{"compound": "tetragonal TiTa₃Mn₄", "space_group": "#123", "method": "r²SCAN", "nearest neighbours (Ta–Mn) [Å]": 2.60, "nearest neighbours (Ti–Mn) [Å]": 2.62}
{"compound": "orthorhombic V₄Ge₂N", "space_group": "#55", "method": "r²SCAN", "resistivity times mean free path along worst axis [×10⁻¹⁶ Ω m²]": 31.3}
{"compound": "monoclinic BiInGeO₅", "space_group": "#15", "method": "r²SCAN", "hole mass (at 3° from the normal to the bc plane) [m_e]": 1.9, "hole mass (along b) [m_e]": 3.5, "hole mass (at 3° from c) [m_e]": 3.5}
{"compound": "tetragonal FePtInO₆", "space_group": "#102", "method": "r2SCAN+U", "distance to the next valence band of its spin [eV]": 0.00}
{"compound": "cubic LuTl₃", "space_group": "#221", "method": "r²SCAN", "formation energy [eV per atom]": -0.17}
{"compound": "6R-CaSi₂", "space_group": "#166", "method": "r2SCAN + SOC", "remark": "The undoped crystal's own electrons and holes change the coefficient by 10 μV/K or more up to 10²¹ per cm³ at 300 K, up to 10²¹ at 600 K and up to 10²¹ at 900 K, and the second set's often at heavier doping and lower temperature too. Those values, of which some even have their sign reversed, hang on the overlap, and on giving electrons and holes the same relaxation time. r2SCAN can close a real gap. HSE06 gives these bands no gap", "undoped conductivity over relaxation time (300 K) [×10¹⁸ per Ω m s]": 140, "undoped conductivity over relaxation time (600 K) [×10¹⁸ per Ω m s]": 140, "undoped conductivity over relaxation time (900 K) [×10¹⁸ per Ω m s]": 140}
{"compound": "rhombohedral VCo₂Si₃", "space_group": "#160", "method": "vdW-DF2", "density of states within about 0.2 eV of the Fermi level [states/eV per atom]": 0.479}
{"compound": "tetragonal BaLa₂Nb₂O₉", "space_group": "#139", "method": "r²SCAN", "median energy of the optical transitions [eV]": 7.995}
{"compound": "Cs2Ac2USe6", "space_group": "C2/m", "method": "r2SCAN+rVV10", "formation energy [eV per atom]": -1.92}
{"compound": "monoclinic Sr₂Zr₃O₈", "space_group": "#12", "method": "r²SCAN", "rms displacement at 298 K (O, a) [Å]": 0.085, "rms displacement at 298 K (O, b) [Å]": 0.083, "rms displacement at 298 K (O, c) [Å]": 0.084}
{"compound": "TaW2Mo", "space_group": "P4mm", "system": "(110) surface, 6.7 Å film", "method": "GGA-PBEsol", "density of states within about 0.2 eV of the Fermi level [states/eV per atom]": 1.007}
{"compound": "orthorhombic Ca₈Zn₆AlCd", "space_group": "#65", "method": "SevenNet-l3i5 (machine-learned potential)", "formation energy [eV per atom]": -0.25}